Compound & Symmetry & System & Theory & Result & measured \\
\hline
C8H22I6N2 & P-1, triclinic & - & r²SCAN+rVV10 & number of electrons in occupied 5p states per I atom 5.2; DOS-weighted average of E − E_VBM over occupied I 5p states -1.29 eV & - \\
NaCm(CO3)2 & Pmc21 & - & r²SCAN shifted to the HSE06 gap & na(589 nm) 1.77; refractive index nb at 589 nm 1.74; refractive index at 589 nm for light polarized along c 1.64 & - \\
Zn2InPN4 & Pmn21 & at 300 K & DFT (r2SCAN) & phonon frequency at which cumulative κ_lat reaches 50% of the total 63 cm^-1; phonon frequency at which cumulative κ_lat reaches 90% of the total 105 cm^-1 & - \\
C16H18Cl2N2Pd & P-1, triclinic & - & r²SCAN+rVV10 & number of electrons in occupied 2p states per N atom 3.4; DOS-weighted average of E − E_VBM over occupied N 2p states -5.12 eV; number of electrons in occupied 1s states per H atom 0.7; DOS-weighted average of E − E_VBM over occupied H 1s states -5.20 eV; number of electrons in occupied 4d states per Pd atom 8.7; DOS-weighted average of E − E_VBM over occupied Pd 4d states -1.51 eV & - \\
MnFe(PO4)2 & Pmc21, orthorhombic & - & r²SCAN+U and HSE06 & strongest infrared line wavenumber 896 cm^-1; absolute infrared intensity of the most intense band 1802 km/mol; sum of infrared (IR) band intensities 11964 km/mol; ωLO,max 1227 cm^-1 & - \\
Hg2Br3I & Cm, monoclinic & - & rVV10 & electron band mass 0.32 m₀ & - \\
rock-salt NiO & - & - & r²SCAN+U+rVV10 & formation enthalpy -1.23 eV/atom & formation enthalpy -57.5 kcal/mol (298 K) \\
Y6InSi2 & Immm & - & DFT (r2SCAN) & nearest-neighbour Si–Si distance 2.39 angstrom; minimum yttrium–silicon bond distance d_min 2.87 angstrom; minimum yttrium–indium bond distance d_min 3.17 angstrom & - \\
Li6Pu2O7 & P-1 & - & DFT (r2SCAN) & E_hull 44 meV atom⁻¹; crystal binding energy relative to isolated atoms 4.97 eV/atom; mass density 5.84 g/cc; SOC-corrected formation energy -2.596 eV/atom & - \\
CaGa2P2 & P63/mmc, hexagonal & - & a model fitted to full electron-phonon transport (PBEsol, on bands fitted to HSE06's) & highest direction-averaged hole power factor (PF), modeled by a fit to full matrix elements 9.0 μW/(cm K²); optimized power factor S²σ for electron doping (directional mean, model calibrated on full matrix elements) 30 μW/(cm K²) & - \\
MgMo2O5 & Cmcm, orthorhombic & - & r²SCAN+U & electron band mass 3.70 m₀ & - \\
Au6SnBi & Pmm2, orthorhombic & - & DFT (r2SCAN) & number of electrons in occupied 6s states per Bi atom 2.0; bismuth 6s band centre (filled states only, Fermi level at zero) -11.12 eV; number of electrons in occupied 6p states per Bi atom 3.2; bismuth 6p band centre (filled states only, Fermi level at zero) -3.79 eV & - \\
GdCu2Ge2 & I4/mmm, tetragonal & - & HSE03 & density of states N(E) averaged over approximately EF ± 0.2 eV 0.201 states/eV per atom; DOS spin polarization near EF -2.51 %; largest local magnetic moment (spin contribution) 7.112 μ_B & - \\
Bi2ZnPdO6 & R3, rhombohedral & - & DFT (r2SCAN) & maximum Pockels coefficient r_max 9.53 pm/V; maximum n³r 235 pm/V; maximum electro-optic figure of merit n³r/ε (ε along the field) 7.35 pm/V & - \\
TaNbMn2 & P4/mmm, tetragonal & - & DFT (r2SCAN) & plasma frequency 4.93 eV; rms Fermi velocity ⟨v_F²⟩^(1/2) 7.24 ×10⁵ m/s; interconnect figure of merit ρλ 14.8 ×10⁻¹⁶ Ω m²; minimum plasma frequency 4.92 eV; maximum plasma frequency 4.94 eV; resistivity × MFP along the best axis 14.7 ×10⁻¹⁶ Ω m² & - \\
CaLa2PdO6 & P21/c, monoclinic & - & DFT (r2SCAN) & average Bader charge of Ca 1.53 e; average Bader charge of La 2.15 e; average Bader charge of Pd 1.48 e; average Bader charge of O -1.22 e & - \\
V4ZnC2Sb & P-6m2, hexagonal & - & DFT (r2SCAN) & principal component of the electric field gradient at the antimony site -23.9 ×10²¹ V/m²; electric field gradient asymmetry η at the antimony nucleus 0.09; Sb NQCC (absolute value) 314 MHz; Sb NQR frequency ν_NQR (highest line) 94.1 MHz & - \\
CaZrIr2Al & I-4m2, tetragonal & - & DFT (LDA) & formation enthalpy -0.71 eV/atom & - \\
2H-WS2 & P63/mmc & Ta on W's site next to a vacancy of W & hybrid DFT (HSE06) & (1-/2-) charge transition level above the VBM 0.69 eV; (1-/2-) charge transition level below the CBM 0.81 eV & - \\
Ni6PdAl & P4/mmm, tetragonal & - & r²SCAN + SOC & Pd orbital moment for magnetization along the a axis 0.030 μ_B & - \\
hcp Gd & - & - & LAK & a 3.708 angstrom; c lattice constant 6.008 angstrom & a = 3.629, c = 5.759 Å (hcp, 293 K) \\
Ba3ReO5Cl2 & Cmcm, orthorhombic & - & DFT (r2SCAN) & E_hull 0.0 meV atom⁻¹; crystal binding energy relative to isolated atoms 5.47 eV/atom; mass density 5.34 g/cc; SOC-corrected formation energy -2.696 eV/atom & - \\
Ti4Zr & I4/m, tetragonal & - & rev-vdW-DF2 & density of states N(E) averaged over approximately EF ± 0.2 eV 1.501 states/eV per atom & - \\
Ta2WTi2 & I4mm, tetragonal & - & r²SCAN+SOC & volume per atom 17.1 Å3/atom & - \\
C34H26O4 & P-1, triclinic & - & r²SCAN + SOC & spin-splitting energy ΔE (VB) 0.00 meV; coefficient α of the SOC-induced valence-band spin splitting 0.00 eV Å; SOC-induced conduction-band spin splitting 0.00 meV; linear spin-splitting coefficient of the conduction band 0.00 eV Å & - \\
Ba2Sr4Ca5 & C2/m, monoclinic & - & DFT (r2SCAN) & bulk modulus 12 GPa & - \\
PrPd2Al & Pnma, orthorhombic & - & DFT (r2SCAN) & principal component of the electric field gradient at the palladium site -7.76 ×10²¹ V/m²; electric field gradient asymmetry η at the palladium nucleus 0.73; Pd NQCC (absolute value) 124 MHz; Pd NQR frequency ν_NQR (highest line) 34.3 MHz; principal component of the electric field gradient at the aluminum site 2.01 ×10²¹ V/m²; electric field gradient asymmetry η at the aluminum nucleus 0.10 & - \\
BaUS3 & Imma & - & r²SCAN+rVV10 & E_hull 30 meV atom⁻¹; crystal binding energy relative to isolated atoms 5.59 eV/atom; mass density 5.55 g/cc & BaUS3 (GdFeO3 type, Pnma): density 5.6 g/cm³ (X-ray density, X-ray powder diffraction) \\
LiMn(SO4)(OH) & P21/c, monoclinic & at 300 K & r²SCAN+U & phonon frequency below which 50% of the heat is carried for a grain size of 100 nm 61 cm^-1; phonon frequency below which 90% of the heat is carried for a grain size of 100 nm 152 cm^-1 & - \\
MgPtPdSn & F-43m & on the lattice of MgPtPdAl & HSEsol & density of states N(E) averaged over approximately EF ± 0.2 eV 0.254 states/eV per atom; mean carrier speed at the Fermi energy 12.67 10⁵ m/s & - \\
Pb2TiGeO6 & P4mm, tetragonal & - & DFT (r2SCAN) & volume per atom 13.1 Å3/atom & - \\
BaIn2SnBi2 & Pmc21 & - & hybrid DFT (HSE06) & calculated band gap Eg 0.00 eV & - \\